Calculated properties

formula; space group; functional; result
Tl3Bi2NpTe6; C2/m; HSE; calculated least direct gap 1.18 eV
K₃CmO₃; No. 74; HSE; calculated least direct gap 1.99 eV
K₂SrMgCl₆; No. 14; HSE; "calculated least direct gap 6.86 eV; calculated band gap with spin-orbit coupling 6.83 eV"
K3InV2Cl9; P-3m1; HSE; calculated least direct gap 0.32 eV
MgZnS2; Pmc21; r²SCAN; calculated least direct gap 3.31 eV
CaPdF₅; No. 71; HSE; calculated least direct gap 2.45 eV
TiV₃Sb₂(PO₄)₆; No. 1; HSE; "calculated least direct gap 1.73 eV; calculated band gap with spin-orbit coupling 1.69 eV"
CdSb-type ZnSb; -; r2SCANh; calculated least direct gap 1.06 eV
BaAsF₅; No. 2; HSE; "calculated least direct gap 7.10 eV; calculated band gap with spin-orbit coupling 6.97 eV"
AgPH₂Se₂; No. 12; HSE; "calculated least direct gap 2.16 eV; calculated band gap with spin-orbit coupling 2.13 eV"
Sr2CdZnO2Se2; P3m1; HSE; "calculated least direct gap 2.61 eV; calculated band gap with spin-orbit coupling 2.47 eV; calculated least direct gap with spin-orbit coupling 2.47 eV"
C₄H₆N₂O₇SSr; No. 2; HSE; "calculated least direct gap 4.44 eV; calculated band gap with spin-orbit coupling 4.42 eV"
AcSBr; P21/c; r2SCAN+rVV10; "calculated least direct gap 3.68 eV; calculated band gap with spin-orbit coupling 3.61 eV"
Cu₃Cr₄(PO₄)₆; No. 2; HSE; calculated least direct gap 3.26 eV
Cd(NO3)(OH); P21/c; HSE; "calculated least direct gap 5.18 eV; calculated band gap with spin-orbit coupling 5.12 eV"
La₃Ta₂N₅S₂; No. 139; HSE; "calculated least direct gap 1.22 eV; calculated band gap with spin-orbit coupling 1.05 eV; calculated least direct gap with spin-orbit coupling 1.09 eV"